First-principles data

formula, symmetry, theory, magnetic moment [μB/formula unit]
FeRh4Zn2Sn, P4/mmm, DFT (PBEsol), 4.39